{"formula": "Zr5SbAs2", "sg": "I4/mcm", "xc": "r²SCAN", "energy above the convex hull [meV atom⁻¹]": 0.0, "atomisation energy per atom [eV atom⁻¹]": 5.65, "electronic density of states at the Fermi level N(EF) [per eV per atom]": 0.44, "band value of the electronic specific heat coefficient [mJ/(mol K²)]": 8.32, "density [g/cm³]": 7.40, "SOC-corrected formation energy [eV atom⁻¹]": -1.063}